First-principles data

Q: What does DFT (r2SCAN) give for the Sb_Te defect (site 3 of 4) in Cd5Te6Zn (space group R3) (1 in 12)?
A: The unit-cell parameter a is 7.895 Å, the lattice parameter c is 22.66 Å, the mean distance between the dopant and its 4 nearest neighbours is 2.769 Å and the relative change in volume per atom is -0.278 %.

Q: What does DFT (r2SCAN) give for CH6BeBr3P (space group Pc)?
A: The r2SCAN gap without SOC is 5.20 eV.

Q: What does DFT (r2SCAN) give for LaN3W (space group Amm2) (remark: has imaginary modes; may be too low, without LO-TO splitting)?
A: The highest phonon frequency ω_max is 990 cm^-1.

Task: estimate the r2SCAN+rVV10 result for IrS8Sn3 (space group R-3m).
Answer: average Sn Bader charge 1.63 e, average Ir Bader charge 0.69 e and average S Bader charge -0.70 e

Q: What does DFT (r2SCAN) give for K2P4SnZn3 (space group Cm)?
A: The energy spacing of the two uppermost valence bands is 0.05 eV.

Task: estimate the r2SCAN with HSE06 band edges result for the Ga_Ag defect in AgGaS4Si (space group I-4).
Answer: ZPL energy for hole capture by the 0 charge state 1.78 eV, reorganisation energy λ for hole capture by a centre of charge 0 0.63 eV, mean energy of the phonons coupled to hole capture by a centre of charge 0 30 meV, lower bound on the Huang–Rhys factor S for hole capture in charge state 0 21.2, classical barrier ΔEb for non-radiative hole capture in the 0 charge state 0.53 eV and emission peak energy for radiative hole capture in charge state 0 1.15 eV

Q: What does r2SCAN with HSE06 band edges give for O vacancy in BaSn2O3 (space group C2/c) (site 4e at 0 0.63 0.25) (remark: further charges may be stable)?
A: The emission linewidth at 300 K for electron capture by the +1 charge state is 0.38 eV.

Q: What does r2SCAN+U give for T′-La4Ni3O8?
A: The F_vib including zero-point energy at 50 K is 49 meV per atom, the F_vib including zero-point energy at 100 K is 47 meV per atom, the F_vib including zero-point energy at 200 K is 34 meV per atom, the F_vib including zero-point energy at 298 K is 13 meV per atom, the F_vib including zero-point energy at 600 K is -93 meV per atom and the F_vib including zero-point energy at 1000 K is -290 meV per atom.

Task: estimate the PET-OMat-S (machine-learned potential) result for Pb3SnS4 (space group C2/c).
Answer: heat of formation -0.5 eV/atom

Task: estimate the DFT (r2SCAN) result for the (100) face of hafnon (HfO4Si) (terminated by O over HfSiO2, from the bulk band edges).
Answer: valence band maximum below the vacuum level 8.3 eV

Task: estimate the DFT (r2SCAN) result for Cu2Hf2In (space group P4/mbm).
Answer: average Bader volume of Hf 15.1 Å³, average Bader volume of Cu 17.4 Å³ and average Bader volume of In 22.4 Å³

Q: What does r2SCAN with HSE06 band edges give for Na on Ca's site in CaP2O6 (space group Cc) (site 4a at 0 0.05 0) (remark: further charges may be stable)?
A: The zero-phonon line energy E_ZPL for capture of an electron by the defect with charge 0 is 5.68 eV, the reorganization energy for electron capture by the q = 0 defect is 1.64 eV, the average vibrational quantum for electron capture by a centre of charge 0 is 93 meV, the lower bound to the Huang-Rhys S factor for electron capture at a centre in charge state 0 is 17.7, the classical nonradiative multiphonon (NMP) barrier for electron capture in charge state 0 is 2.48 eV and the free-to-bound emission peak (radiative electron capture, initial q = 0) is 4.04 eV.

Task: estimate the r2SCAN+rVV10 result for La6FeBr10 (space group P41).
Answer: electron occupation of the 4p subshell per bromine atom 5.3 and centre of gravity of the occupied Br 4p states with respect to the top of the valence band -4.85 eV

Task: estimate the DFT (r2SCAN) result for ZnBe2Se3 (space group Cc).
Answer: shear modulus G 45.6 GPa, Young's modulus 114 GPa, ν 0.25, ρ_calc 4.69 g/cc, bulk modulus (K) 74.2 GPa and elastic anisotropy index Aᵁ 0.47

Q: What does HSE06+SOC give for CuSSe2SrY (space group Cmcm)?
A: The Seebeck coefficient Sa of the undoped material at 900 K is -502 μV K⁻¹, the intrinsic b-axis thermopower at 900 K is -270 μV K⁻¹ and the Sc (undoped, 900 K) is -290 μV K⁻¹.

Q: What does r2SCANh+SOC give for Cs3I12Pb4Rb (space group Pm) (remark: doubtful: it includes the strain energy of another functional's geometry)?
A: The mixing enthalpy with respect to Pnma CsPbI3 and Pnma RbPbI3 is -0.105 meV per atom.

Q: What does DFT (r2SCAN) give for Cr3Pd12Zn (space group P4/mmm)?
A: The electronic DOS at the Fermi energy is 1.22 per eV per atom.

Q: What does r2SCAN+rVV10 give for a-Si0.814N0.186:H (30 at.% H, mass density 2.088 g cm⁻³) (remark: a learned potential made the glass)?
A: The minimum thermal conductivity at 300 K (Cahill-Pohl model) is 1.1 W/(m K), the high-temperature amorphous limit of thermal conductivity (Cahill–Pohl) is 1.4 W/(m K), the longitudinal speed of sound is 6.78 km s⁻¹ and the transverse acoustic velocity is 3.89 km s⁻¹.

Q: What does optPBE-vdW give for Au2CsO4Rb (space group Amm2)?
A: The lowest optical phonon frequency at Γ (imaginary shown as negative) is 53.14 cm^-1.

Q: What does DFT (r2SCAN) give for La2TiNbN5 (space group Cmc21)?
A: The average Bader volume of La is 18.1 Å³, the average Bader volume of Ti is 8.1 Å³, the average Bader volume of Nb is 10.5 Å³ and the average Bader volume of N is 14.1 Å³.

Q: What does r2SCAN+rVV10 with HSE06 band edges give for a film of cubic Al (110) on monoclinic SrAl4O7 (001) (remark: this method failed a lab check: a barrier's change between two metals on one substrate)?
A: The ΦBn is 1.61 eV and the ΦBp is 3.99 eV.

Q: What does HSE06+SOC give for electrons as charge carriers in Ba2O5Te (space group C2/c)?
A: The Seebeck coefficient S at T = 300 K and doping concentration 1e+18 cm⁻³ is -412 μV K⁻¹, the Seebeck coefficient S at T = 300 K and doping concentration 1e+19 cm⁻³ is -221 μV K⁻¹, the Seebeck coefficient S at T = 300 K and doping concentration 1e+20 cm⁻³ is -74 μV K⁻¹ and the Seebeck coefficient S at T = 300 K and doping concentration 1e+21 cm⁻³ is -19 μV K⁻¹.

Task: estimate the DFT (PBEsol) result for Au2BaMgZn (space group I-4m2).
Answer: lowest optical phonon frequency at Γ (imaginary shown as negative) 64.18 cm^-1, ρab (phonon-limited, 300 K) 14.46 μΩ cm, ρc (phonon-limited, 300 K) 24.89 μΩ cm, λep 0.324 and conduction-electron mean free path at 300 K 10.10 nm

Task: estimate the DFT (r2SCAN) result for MnPt3Cu (space group Cmcm).
Answer: principal component of the electric field gradient at the manganese site -1.64 ×10²¹ V/m², electric field gradient asymmetry η at the manganese nucleus 0.19, Mn NQCC (absolute value) 13.1 MHz, highest ν_NQR(Mn) 3.90 MHz, principal component of the electric field gradient at the copper site -1.93 ×10²¹ V/m² and electric field gradient asymmetry η at the copper nucleus 0.07